According to r²SCAN with HSE06 band edges, Al_Sn in Mg2SnS4 (space group Pnma, #62) has an E_ZPL (electron capture, initial charge 0) of 2.48 eV, a dFC (electron capture, initial charge state 0) of 0.71 eV, an average vibrational quantum for electron capture by a centre of charge 0 of 32 meV, a lower bound on the electron–phonon coupling strength (Huang–Rhys S) for electron capture at defect charge 0 of 22.1, a classical NMP barrier (e⁻ capture, initial charge state 0) of 1.12 eV and a photoluminescence peak energy for radiative recombination of a conduction-band electron with the defect in charge state 0 of 1.78 eV.
At the r²SCAN+rVV10 level, Pd2Si(10−11) with an Os(0001) overlayer shows a work of separation of 3.52 J/m2, a work of adhesion (capped at twice the metal surface energy) of 3.52 J/m2, a Young contact angle θY of 92 ° and a vertical distance across the interface of 1.92 angstrom.